{"formula": "Ca2LaP2", "sg": "R-3m", "xc": "rVV10", "lowest optical phonon at the zone centre (negative if imaginary) [cm⁻¹]": 94.91}
{"formula": "YRhCuZn", "sg": "F-43m", "xc": "SevenNet-0 (machine-learned potential)", "lowest optical phonon at the zone centre (negative if imaginary) [cm⁻¹]": 83.83}
{"formula": "LiPbBi", "sg": "P4/nmm", "xc": "PET-OMAD-S+D3(BJ) (machine-learned potential)", "lowest optical phonon at the zone centre (negative if imaginary) [cm⁻¹]": 35.00}
{"formula": "NaBO2", "sg": "C2/c", "xc": "rVV10", "lowest optical phonon at the zone centre (negative if imaginary) [cm⁻¹]": 72.71}